Calculated properties

* Ba<sub>3</sub>Te<sub>2</sub>Se [P-3m1]: r2SCAN and r2SCAN+rVV10 ε<sub>∞</sub> 5.23, ε<sub>ionic</sub> 6.28, index of refraction (n) 2.29, birefringence Δn 0.004, below-gap reflectance 0.153, α<sub>e</sub> 34.1 Å³ per formula unit